First-principles data

In2MnSe3S [P1] by r²SCAN+rVV10 → C45 0.0 GPa, C46 -0.1 GPa, C56 0.2 GPa
BaSbBr [P21/m] by r²SCAN+rVV10 → C11 53.9 GPa, C12 24.5 GPa, C13 20.6 GPa, C22 70.4 GPa, C23 17.6 GPa, C33 67.3 GPa
Tl6SBr4 [P4/mnc] by r²SCAN+rVV10 → C11 31.0 GPa, C12 13.3 GPa, C13 12.7 GPa, C33 43.2 GPa, C44 11.2 GPa, C66 13.3 GPa
Mo3Mn3B4 [Amm2] by DFT-r2SCAN → C11 458 GPa, C12 171 GPa, C13 146 GPa, C22 503 GPa, C23 113 GPa, C33 436 GPa
SnHgCu2TeS3 [Cm] by DFT-r2SCAN → C44 28.5 GPa, C55 32.5 GPa, C66 14.1 GPa, C15 -0.9 GPa, C25 -0.1 GPa, C35 -0.2 GPa